| compound | symmetry | method | result |
|---|---|---|---|
| CuFeSb2 | P-3m1 | r2SCAN | NN Fe–Cu separation 2.59 angstrom; NN Fe–Sb separation 2.69 angstrom |
| SnCu2La | P63/mmc | r2SCAN | NN Cu–Sn separation 2.71 angstrom; NN La–Cu separation 3.05 angstrom |
| Al5AuTi6 | P2/m | r2SCAN | NN Au–Al separation 2.74 angstrom; closest Ti–Ti contact distance 2.76 angstrom; closest Al–Al contact distance 2.78 angstrom |
| RuFe2Cr | P4/mmm | r2SCAN | NN Cr–Fe separation 2.62 angstrom; NN Fe–Ru separation 2.62 angstrom |
| AuRh2Sc4 | R-3m | r2SCAN | NN Sc–Rh separation 2.73 angstrom; NN Sc–Au separation 2.85 angstrom |
| Ta2Ni2Au | P4/mbm | r2SCAN | closest Ni–Ni contact distance 2.41 angstrom; NN Ta–Ni separation 2.52 angstrom; NN Ni–Au separation 2.66 angstrom |
| CsBF4 | Pnma | r2SCAN | NN B–F separation 1.40 angstrom; NN Cs–F separation 3.07 angstrom |
| Np3TlCs3Se8 | R-3m | r2SCAN+rVV10 | NN Np–Se separation 2.86 angstrom; NN Tl–Se separation 3.02 angstrom; NN Cs–Se separation 3.58 angstrom |